First-principles data

Within r2SCAN+rVV10, C12H8F2N2 [No. 14] is found to have a Pugh's ratio B/G of 2.77, a longitudinal speed of sound of 3.55 km/s, a transverse speed of sound of 1.76 km/s, a Debye velocity of 1.97 km/s, a T_Debye of 276 K and a κ_min of 0.87 W/m·K.
Within r²SCAN, CaC2O4 [No. 53] is found to have a Pugh's ratio B/G of 4.17, a longitudinal speed of sound of 5.93 km/s, a transverse speed of sound of 2.53 km/s, a Debye velocity of 2.85 km/s, a T_Debye of 340 K and a κ_min of 0.98 W/m·K.
Within r²SCAN, Y4ScRh5 [No. 123] (remark: metallic, and in good metals electrons carry most of the heat) is found to have a Pugh's ratio B/G of 3.21, a longitudinal speed of sound of 4.68 km/s, a transverse speed of sound of 2.20 km/s, a Debye velocity of 2.47 km/s, a T_Debye of 275 K and a κ_min of 0.70 W/m·K.
Within r²SCAN, Sc2Ir5InB2 [No. 127] (remark: metallic, and in good metals electrons carry most of the heat) is found to have a Pugh's ratio B/G of 2.20, a longitudinal speed of sound of 5.16 km/s, a transverse speed of sound of 2.75 km/s, a Debye velocity of 3.07 km/s, a T_Debye of 379 K and a κ_min of 1.0 W/m·K.
Within r2SCAN+rVV10, Ag2MnAlTe4 [I-4] (remark: metallic, and in good metals electrons carry most of the heat) is found to have a Pugh's ratio B/G of 5.48, a longitudinal speed of sound of 3.26 km/s, a transverse speed of sound of 1.25 km/s, a Debye velocity of 1.42 km/s, a T_Debye of 135 K and a κ_min of 0.33 W/m·K.
Ta5WMo4 [No. 123] was studied in r²SCAN (remark: metallic, and in good metals electrons carry most of the heat), where its Pugh's ratio B/G equals 3.12, its longitudinal speed of sound equals 4.87 km/s, its transverse speed of sound equals 2.31 km/s, its Debye velocity equals 2.60 km/s, its T_Debye equals 302 K and its κ_min equals 0.81 W/m·K.
Within r²SCAN, Ti4ZnBi [Cmmm] (remark: metallic, and in good metals electrons carry most of the heat) is found to have a Pugh's ratio B/G of 3.15, a longitudinal speed of sound of 4.55 km/s, a transverse speed of sound of 2.15 km/s, a Debye velocity of 2.42 km/s, a T_Debye of 276 K and a κ_min of 0.72 W/m·K.
Within r²SCAN, Hf3PN6 [No. 36] (remark: metallic, and in good metals electrons carry most of the heat) is found to have a Pugh's ratio B/G of 2.08, a longitudinal speed of sound of 6.17 km/s, a transverse speed of sound of 3.34 km/s, a Debye velocity of 3.73 km/s, a T_Debye of 494 K and a κ_min of 1.4 W/m·K.
Within r²SCAN, Mg16PtAl12 [Cm] (remark: metallic, and in good metals electrons carry most of the heat) is found to have a Pugh's ratio B/G of 2.03, a longitudinal speed of sound of 5.91 km/s, a transverse speed of sound of 3.22 km/s, a Debye velocity of 3.59 km/s, a T_Debye of 399 K and a κ_min of 0.96 W/m·K.
Zr2CuZn [P4/mmm] was studied in r²SCAN (remark: metallic, and in good metals electrons carry most of the heat), where its Pugh's ratio B/G equals 4.29, its longitudinal speed of sound equals 4.62 km/s, its transverse speed of sound equals 1.95 km/s, its Debye velocity equals 2.20 km/s, its T_Debye equals 251 K and its κ_min equals 0.70 W/m·K.
Zr6As2N [No. 12] was studied in r²SCAN (remark: metallic, and in good metals electrons carry most of the heat), where its Pugh's ratio B/G equals 1.93, its longitudinal speed of sound equals 5.82 km/s, its transverse speed of sound equals 3.22 km/s, its Debye velocity equals 3.59 km/s, its T_Debye equals 403 K and its κ_min equals 0.97 W/m·K.
Within r²SCAN, Er(SeO3)F [No. 14] is found to have a Pugh's ratio B/G of 1.51, a longitudinal speed of sound of 4.62 km/s, a transverse speed of sound of 2.74 km/s, a Debye velocity of 3.03 km/s, a T_Debye of 383 K and a κ_min of 1.0 W/m·K.
Within r2SCAN+U, Mn3O5F [P-1] (remark: metallic, and in good metals electrons carry most of the heat) is found to have a Pugh's ratio B/G of 2.18, a longitudinal speed of sound of 8.14 km/s, a transverse speed of sound of 4.34 km/s, a Debye velocity of 4.85 km/s, a T_Debye of 674 K and a κ_min of 2.0 W/m·K.
SrSnS2 [No. 14] was studied in r2SCAN+rVV10, where its Pugh's ratio B/G equals 1.88, its longitudinal speed of sound equals 3.89 km/s, its transverse speed of sound equals 2.17 km/s, its Debye velocity equals 2.42 km/s, its T_Debye equals 243 K and its κ_min equals 0.52 W/m·K.
Within r2SCAN+U, MgMn2(BO3)2 [No. 146] is found to have a Pugh's ratio B/G of 2.33, a longitudinal speed of sound of 7.45 km/s, a transverse speed of sound of 3.89 km/s, a Debye velocity of 4.35 km/s, a T_Debye of 601 K and a κ_min of 1.8 W/m·K.
Within r²SCAN, SrAl2C2 [No. 164] is found to have a Pugh's ratio B/G of 1.13, a longitudinal speed of sound of 8.27 km/s, a transverse speed of sound of 5.27 km/s, a Debye velocity of 5.79 km/s, a T_Debye of 713 K and a κ_min of 1.8 W/m·K.
perovskite SrIrO3 [No. 62] was studied in r²SCAN, where its Pugh's ratio B/G equals 2.97, its longitudinal speed of sound equals 5.57 km/s, its transverse speed of sound equals 2.68 km/s, its Debye velocity equals 3.02 km/s, its T_Debye equals 389 K and its κ_min equals 1.1 W/m·K.
Within r²SCAN, LaAuAs [No. 156] (remark: metallic, and in good metals electrons carry most of the heat) is found to have a Pugh's ratio B/G of 1.87, a longitudinal speed of sound of 3.96 km/s, a transverse speed of sound of 2.22 km/s, a Debye velocity of 2.47 km/s, a T_Debye of 254 K and a κ_min of 0.56 W/m·K.
Within r²SCAN, Y4PtSe2S [No. 10] (remark: metallic, and in good metals electrons carry most of the heat) is found to have a Pugh's ratio B/G of 1.83, a longitudinal speed of sound of 4.48 km/s, a transverse speed of sound of 2.52 km/s, a Debye velocity of 2.81 km/s, a T_Debye of 291 K and a κ_min of 0.64 W/m·K.
Within r²SCAN, MgV2Ir3 [No. 123] (remark: metallic, and in good metals electrons carry most of the heat) is found to have a Pugh's ratio B/G of 1.85, a longitudinal speed of sound of 5.19 km/s, a transverse speed of sound of 2.91 km/s, a Debye velocity of 3.24 km/s, a T_Debye of 398 K and a κ_min of 1.0 W/m·K.
Ca8As5I [No. 82] was studied in r2SCAN+rVV10, where its Pugh's ratio B/G equals 1.55, its longitudinal speed of sound equals 4.76 km/s, its transverse speed of sound equals 2.80 km/s, its Debye velocity equals 3.10 km/s, its T_Debye equals 312 K and its κ_min equals 0.66 W/m·K.
Zr5Ga2Sb [No. 140] was studied in r²SCAN (remark: metallic, and in good metals electrons carry most of the heat), where its Pugh's ratio B/G equals 1.83, its longitudinal speed of sound equals 5.35 km/s, its transverse speed of sound equals 3.01 km/s, its Debye velocity equals 3.35 km/s, its T_Debye equals 362 K and its κ_min equals 0.83 W/m·K.
Within r2SCAN+rVV10, half-Heusler GdPtBi (remark: metallic, and in good metals electrons carry most of the heat) is found to have a Pugh's ratio B/G of 2.18, a longitudinal speed of sound of 3.60 km/s, a transverse speed of sound of 1.92 km/s, a Debye velocity of 2.15 km/s, a T_Debye of 218 K and a κ_min of 0.48 W/m·K.
CaMg3Ga4 [No. 123] was studied in r²SCAN (remark: metallic, and in good metals electrons carry most of the heat), where its Pugh's ratio B/G equals 2.55, its longitudinal speed of sound equals 4.30 km/s, its transverse speed of sound equals 2.18 km/s, its Debye velocity equals 2.45 km/s, its T_Debye equals 269 K and its κ_min equals 0.66 W/m·K.